According to r²SCAN+U+rVV10, Mn2Br3Cl (C2/m) has an exfoliation energy normalised by in-plane area of 12.0 meV/Å^2, an exfoliation energy of 50 meV per atom, a monolayer IP of 6.87 eV and an electron affinity of the monolayer of 3.33 eV.
At the HSE06 + SOC level, NiSi$_{3}$P$_{4}$ (I$\bar{4}$2m) shows a Seebeck coefficient S$_{a}$ of the undoped material at 600 K of 11 μV/K, a Seebeck coefficient S$_{a}$ of the undoped material at 900 K of -1 μV/K, a S$_{c}$ (undoped, 600 K) of 157 μV/K and a S$_{c}$ (undoped, 900 K) of 64 μV/K.
At the DFT (r2SCAN) level, the 121Sb Mössbauer parameters of Ti$_{6}$CSb$_{2}$ (I4/mmm) shows a δ$_{IS}$ (Sb, rel. to InSb) of 2.78 mm/s, an antimony nuclear quadrupole coupling e²Qq of 1.52 mm/s, an electric field gradient V$_{zz}$ at Sb of -3.46 ×10²¹ V/m² and an asymmetry parameter of the electric field gradient at Sb of 0.54.
According to DFT-PBEsol, φ-AgIn$_{2}$ (I4/mcm) has a density of states within about 0.2 eV of the Fermi energy of 0.391 states/eV per atom.
At the DFT (r2SCAN) level, orthorhombic LaInO3 (Pnma) (at 600 K) shows a phonon thermal conductivity (κ$_{ph}$) of 2.1 W/(m K), a lattice thermal conductivity without isotope scattering of 2.1 W/(m K), a phonon thermal conductivity for a grain size of 100 nm of 1.8 W/(m K), a lattice thermal diffusivity of 0.76 mm²/s, a volumetric heat capacity at constant volume of 2.80 MJ/(m³ K) and a heat-capacity-weighted anharmonic phonon linewidth as a percentage of frequency of 7.8.
At the r²SCAN+rVV10 shifted to the HSE06 gap level, cadmium zinc chloride (Cd$_{3}$ZnCl$_{8}$) (R$\bar{3}$m) shows a direct absorption onset at α = 1 μm⁻¹ of 5.33 eV, a calculated absorption onset relative to the band gap of 0.28 eV, a direct absorption onset at α = 10 μm⁻¹ of 5.98 eV, a direct absorption coefficient at 589 nm of 0.00 per μm and a photovoltaic efficiency limit of a 0.5 μm film from direct optical transitions of 0.0 %.
According to r²SCAN+rVV10, Rb$_{5}$CoO$_{2}$Se (P4/mmm) has an average Bader charge of Rb of 0.77 e, an average Bader charge of Co of 0.31 e, an average Bader charge of O of -1.32 e and an average Bader charge of Se of -1.52 e.
According to DFT (r2SCAN), CdZnTe2 (Pmm2) (-1% biaxial strain in the (001) plane) has a volume per atom of 31.5 Å3/atom.
According to SCAN, gallium selenide (GaSe$_{2}$) (P1) (+2.4% strain along [100], no Poisson relaxation) (remark: doubtful) has a hole effective mass (harmonic mean over directions) of 1.396 m_e.
At the DFT (LDA) level, Br replacing S (site 2 of 2) in MgCu$_{2}$SiS$_{3}$Se (Cm) (1 of 12 replaced) (remark: doubtful) shows a calculated largest eigenvalue gap in the neighborhood of the Fermi level of 0.621 eV.
At the SevenNet-0 (machine-learned potential) level, RbMgN$_{3}$O$_{6}$ (R3) shows a lowest optical phonon frequency at Γ (imaginary shown as negative) of 66.19 1/cm.
At the DFT (r2SCAN) level, the Ni-Rh-Ga compound NiRhGa$_{2}$ (P4/mmm) shows a plasma energy of 6.40 eV, a root mean square (RMS) electron velocity on the Fermi surface of 7.77 ×10⁵ m/s, a λ × ρ$_{0}$ of 10.2 ×10⁻¹⁶ Ω m², a lowest Drude plasma frequency of 5.28 eV, a Drude plasma energy (maximum over directions) of 8.19 eV and a ρ$_{0λ}$ along the best axis of 6.32 ×10⁻¹⁶ Ω m².